Computed values

Calculations on AgF8LiU (space group No. 119) with DFT-r2SCAN (remark: doubtful: the cell and its end members may not have kept one structure) yield a mixing energy relative to Ag2UF8 and Li2UF8 in the I4/mmm structure of 22.77 meV per atom.